DFT results

- LaTh3Zn2 (No. 42): DFT-PBEsol volume of the conventional unit cell 621.7 Å³, number of atoms in the cell 24
- MgZnTeS (No. 160): r²SCAN+rVV10 unit cell volume (hexagonal axes) 305.8 Å³, number of atoms in the cell 12